Computed values

* rhombohedral aluminum carbide: r2SCAN meta-GGA equilibrium crystal shape (ECS) elongation 1, ECS flatness 1.24, area fraction of the dominant facet family in the Wulff shape 60 %, Wulff-shape surface energy Σγ_hkl A<sub>hkl</sub>/ΣA_hkl 1.472 J/m2, E<sub>f</sub> of a 5 nm nanoparticle -0.069 eV per atom, equilibrium crystal shape (ECS) sphericity Ψ 0.84
* Hf2ZrSi2 in P4/mbm: r2SCAN meta-GGA equilibrium crystal shape (ECS) elongation 1, ECS flatness 1.03, area fraction of the dominant facet family in the Wulff shape 45.3 %, Wulff-shape surface energy Σγ_hkl A<sub>hkl</sub>/ΣA_hkl 2.10 J/m2, E<sub>f</sub> of a 5 nm nanoparticle -0.555 eV per atom, equilibrium crystal shape (ECS) sphericity Ψ 0.96
* TaFePd<sub>6</sub> in #123: r2SCAN meta-GGA equilibrium crystal shape (ECS) elongation 1.02, ECS flatness 1, Wulff-shape surface energy Σγ_hkl A<sub>hkl</sub>/ΣA_hkl 1.91 J/m2, E<sub>f</sub> of a 5 nm nanoparticle -0.124 eV per atom, equilibrium crystal shape (ECS) sphericity Ψ 0.95
* Sr2ThIr8PbGe6Si2 in P4mm: r2SCAN meta-GGA equilibrium crystal shape (ECS) elongation 1, ECS flatness 3.85, area fraction of the dominant facet family in the Wulff shape 66 %, Wulff-shape surface energy Σγ_hkl A<sub>hkl</sub>/ΣA_hkl 0.69 J/m2, E<sub>f</sub> of a 5 nm nanoparticle -0.512 eV per atom, equilibrium crystal shape (ECS) sphericity Ψ 0.69